Within DFT (r2SCAN), the (001) surface of W2GeSi3 [P21/m] (7.9 Å film) is found to have an average distance from each atom to its closest neighbor of 2.473 angstrom, a slab thickness between the outermost nuclei of 7.356 angstrom and a shortest nearest-neighbor distance of 2.375 angstrom. Within DFT (r2SCAN), RhPbO$_3$ [P6$_3$/mmc, hexagonal] (same cell size and shape as BaRhO$_3$) is found to have an average distance from each atom to its closest neighbor of 2.182 angstrom and a mean bond length between the Pb site and its 12 nearest neighbours of 2.962 angstrom. Ag7Au2Sn3 [P3m1] (on the lattice of Ag7Cu2Sn3) was studied in DFT (PBEsol), where its average distance from each atom to its closest neighbor equals 2.834 angstrom and its average distance from the Au site to the atoms in its nearest-neighbour shell equals 2.900 angstrom.